Calculated properties

| formula | space group | system | functional | result |
|---|---|---|---|---|
| Pb4Sn2Ta2O13 | Imm2 | - | r2SCAN meta-GGA | theoretical minimum direct band gap with spin-orbit coupling 2.20 eV |
| Cu3C | R-3c | - | MS-B86bl | density of states within about 0.4 eV of the Fermi energy 0.487 states/eV per atom |
| double perovskite Sr2AlNbO6 | - | Ti incorporated on the Nb sublattice | r2SCAN with HSE06 band edges | number of unpaired electrons in the +1 charge state 0.00; number of unpaired electrons in the 0 charge state 1; number of unpaired electrons in the -1 charge state 0.00 |
| Zr3Rh2Si4 | C2/m | - | r2SCAN meta-GGA | zirconium 4d density of states at the Fermi energy per eV per zirconium atom 0.60; rhodium 4d density of states at the Fermi energy per eV per rhodium atom 0.43; silicon 3p density of states at the Fermi energy per eV per silicon atom 0.13 |